compound  space group  method  result
intermetallic Cr2Rh3Ir3  Pm, no. 6  r2SCAN  plasma frequency 4.31 eV; Fermi velocity v_F (rms) 3.28 ×10⁵ m/s; bulk resistivity × electron mean free path 9.28 ×10⁻¹⁶ Ω m²; minimum plasma frequency 3.26 eV; Drude plasma energy (maximum over directions) 4.78 eV; ρ × λ (best axis) 7.77 ×10⁻¹⁶ Ω m²
intermetallic Lu2NiSn6  Cmmm, no. 65  r2SCAN  plasma frequency 4.69 eV; Fermi velocity v_F (rms) 8.10 ×10⁵ m/s; bulk resistivity × electron mean free path 18.9 ×10⁻¹⁶ Ω m²; minimum plasma frequency 2.94 eV; Drude plasma energy (maximum over directions) 5.65 eV; ρ × λ (best axis) 13.3 ×10⁻¹⁶ Ω m²
SrCu6As4  I4/mmm  r2SCAN  plasma frequency 4.16 eV; Fermi velocity v_F (rms) 5.85 ×10⁵ m/s; bulk resistivity × electron mean free path 17.3 ×10⁻¹⁶ Ω m²; minimum plasma frequency 3.72 eV; Drude plasma energy (maximum over directions) 4.36 eV; ρ × λ (best axis) 16.2 ×10⁻¹⁶ Ω m²
YScRu4  F-43m  r2SCAN  plasma frequency 4.06 eV; Fermi velocity v_F (rms) 3.69 ×10⁵ m/s; bulk resistivity × electron mean free path 12.3 ×10⁻¹⁶ Ω m²; degree of transport spin polarisation -26 %
intermetallic ScNiSn  Pnma, no. 62  r2SCAN  plasma frequency 3.57 eV; Fermi velocity v_F (rms) 4.49 ×10⁵ m/s; bulk resistivity × electron mean free path 18.1 ×10⁻¹⁶ Ω m²; minimum plasma frequency 3.04 eV; Drude plasma energy (maximum over directions) 4.15 eV; ρ × λ (best axis) 13.2 ×10⁻¹⁶ Ω m²
ScZr2Al  Cmcm  r2SCAN  plasma frequency 2.65 eV; Fermi velocity v_F (rms) 2.43 ×10⁵ m/s; bulk resistivity × electron mean free path 18.8 ×10⁻¹⁶ Ω m²; minimum plasma frequency 2.21 eV; Drude plasma energy (maximum over directions) 2.89 eV; ρ × λ (best axis) 16.5 ×10⁻¹⁶ Ω m²
intermetallic MnPt12Zn3  P4/mmm, no. 123  r2SCAN  plasma frequency 5.12 eV; Fermi velocity v_F (rms) 4.32 ×10⁵ m/s; bulk resistivity × electron mean free path 8.98 ×10⁻¹⁶ Ω m²; minimum plasma frequency 4.54 eV; Drude plasma energy (maximum over directions) 5.38 eV; ρ × λ (best axis) 8.14 ×10⁻¹⁶ Ω m²
Y2Pt8B (yttrium platinum boride)  Amm2, no. 38  r2SCAN  plasma frequency 3.78 eV; Fermi velocity v_F (rms) 4.79 ×10⁵ m/s; bulk resistivity × electron mean free path 17.6 ×10⁻¹⁶ Ω m²; minimum plasma frequency 2.77 eV; Drude plasma energy (maximum over directions) 4.88 eV; ρ × λ (best axis) 11.1 ×10⁻¹⁶ Ω m²